First-principles data

With r²SCAN+rVV10, we obtain for KUTiTe5 (Pmma) a formation energy relative to the convex hull of 21 meV per atom, an E_coh of 4.00 eV/atom, a density of states at the Fermi level of 0.30 per eV per atom, a Sommerfeld parameter γ from the bare DOS at EF of 5.68 mJ/(mol K²), a density ρ of 6.20 g/cm3 and a formation energy with SOC of -0.961 eV/atom. With r²SCAN, we obtain for hexagonal Sc2Co12P7 (P-6, No. 174) a formation energy relative to the convex hull of 1 meV per atom, an E_coh of 4.95 eV/atom, a density of states at the Fermi level of 0.35 per eV per atom, a Sommerfeld parameter γ from the bare DOS at EF of 17.6 mJ/(mol K²) and a density ρ of 7.08 g/cm3.